First-principles data

K4AgCl5 [I4], (100) surface, 19.1 Å film by HSE06 -> surface energy 0.15 J m⁻²
PdAu2 [R-3m], (11-20)-oriented surface, 7.1 Å film by HSE06 (remark: doubtful: it includes the strain energy of another functional's geometry) -> surface energy 1.23 J m⁻²